Computed values

cubic iridium(110)/rhombohedral SrNiF6(11-20) interface | r2SCAN+rVV10 (remark: this method failed a lab check: work of separation) | ideal work of separation: 2.17 J/m^2
trigonal titanium diselenide (0001)/cubic copper(100) interface | r2SCAN+rVV10 | ideal work of separation: 1.36 J/m^2 | smallest cross-interface atomic separation: 2.40 Å | Φ(film) − Φ(substrate): 0.858 eV
Fd-3m ZnGa2O4(111) on Pnma SrCO3(001) | r2SCAN+rVV10 | ideal work of separation: 1.80 J/m^2 | smallest cross-interface atomic separation: 2.03 Å | potential step due to the interface dipole: 1.71 eV
cubic rhodium silicide (100)/cubic sodium bromide (100) interface | r2SCAN+rVV10 (remark: this method failed a lab check: work of separation) | ideal work of separation: 0.420 J/m^2